Computed values

- As₄BiSn₃ [Cmmm, No. 65]: r²SCAN+rVV10 real part of the dielectric function at 633 nm -31, imaginary part of the dielectric function at 633 nm 38
- AuPbSb [P6₃mc, No. 186]: r²SCAN+rVV10 real part of the dielectric function at 633 nm -5.9, imaginary part of the dielectric function at 633 nm 32
- COs₂Zr₄ [Fd-3m, No. 227]: DFT-r2SCAN real part of the dielectric function at 633 nm -2.0, imaginary part of the dielectric function at 633 nm 27
- Cu₂In₃La₂ [C2/m, No. 12]: DFT-r2SCAN real part of the dielectric function at 633 nm -6.3, imaginary part of the dielectric function at 633 nm 21
- LaPt2Al [P63/mmc]: DFT-r2SCAN real part of the dielectric function at 633 nm -3.5, imaginary part of the dielectric function at 633 nm 11
- InNi₉Ti₂ [P4/mmm, No. 123]: DFT-r2SCAN real part of the dielectric function at 633 nm -11, imaginary part of the dielectric function at 633 nm 37
- Ca₂Ge₃NiPt₄ [P-4m2, No. 115]: DFT-r2SCAN real part of the dielectric function at 633 nm -8.8, imaginary part of the dielectric function at 633 nm 16
- Bi₂GaMg [P4/mmm, No. 123]: r²SCAN+rVV10 real part of the dielectric function at 633 nm -9.4, imaginary part of the dielectric function at 633 nm 20